We ran HSE06 on H4ZnO2F2 [C2/m] and found that its calculated band gap is 6.57 eV.
We ran r2SCAN+SOC on CsYCdCl6 [P312] and found that its volume is 35.5 Å³ per atom.
We ran r2SCAN+U on FrV(SO4)2 [P-3] and found that its electrons per atom (filled shells, V 3d) is 3.0, its band centre from the valence band top (filled shells, V 3d) is -2.22 eV, its electrons per atom (filled shells, S 3p) is 1.2, its band centre from the valence band top (filled shells, S 3p) is -7.50 eV, its electrons per atom (filled shells, O 2p) is 4.9 and its band centre from the valence band top (filled shells, O 2p) is -4.23 eV.
We ran r2SCAN on the Ta 4f XPS peak of Ba4Ta2O9 [P6_3/m] (reference: tantalum, in space group 229) and found that its binding energy from the valence band top is 23.07 eV, its binding energy shift is 1.47 eV, its initial state part of the shift is -0.60 eV and its screening part of the shift is 2.07 eV.
We ran GFN1-xTB (tight binding) on Ga4In2As5Sb [P3m1] (remark: without LO-TO splitting) and found that its top optical phonon is 258 cm⁻¹.
We ran r2SCAN on VRhB3 [Cmcm] and found that its states at the Fermi level per eV per atom of its element (V 3d) is 1.03, its states at the Fermi level per eV per atom of its element (Rh 4d) is 0.30 and its states at the Fermi level per eV per atom of its element (B 2p) is 0.051.
We ran PBEsol on SrGeSeO6 [P312] (at the lattice parameters of SrGeTeO6) and found that its lowest optical phonon at the zone centre (negative if imaginary) is 109.5 cm⁻¹, its mean electronic relative permittivity is 3.741, its long-wavelength refractive index (mean over directions) is 1.934 and its birefringence (extraordinary less ordinary index) is -0.250.
We ran r2SCAN on ScMgAu2Si2 [P-6m2] and found that its electrons per atom (filled shells, Sc 3d) is 2.1, its band centre from the Fermi level (filled shells, Sc 3d) is -2.28 eV, its electrons per atom (filled shells, Au 5d) is 9.6, its band centre from the Fermi level (filled shells, Au 5d) is -5.44 eV, its electrons per atom (filled shells, Si 3p) is 3.3 and its band centre from the Fermi level (filled shells, Si 3p) is -3.45 eV.
When KPdF6 [R-3m] is calculated with r2SCAN, the mean Bader basin volume (K) is 18.5 Å³, the mean Bader basin volume (Pd) is 9.7 Å³ and the mean Bader basin volume (F) is 14.6 Å³.
We ran r2SCAN on MgCrO4 [C2/m] (at 300 K) and found that its lattice thermal conductivity within one 100 nm grain (a) is 1.6 W/(m K), its lattice thermal conductivity within one 100 nm grain (b) is 1.4 W/(m K) and its lattice thermal conductivity within one 100 nm grain (c) is 1.7 W/(m K).
When Ca(OH)2 [C2/c] is calculated with r2SCAN, the elastic constant (C44) is 28.9 GPa, the elastic constant (C55) is 32.9 GPa, the elastic constant (C66) is 35.8 GPa, the elastic constant (C15) is -2.7 GPa, the elastic constant (C25) is -8.1 GPa and the elastic constant (C35) is -8.1 GPa.
When Fe2S3 [R-3] is calculated with HSE06, the calculated band gap is 0.00 eV.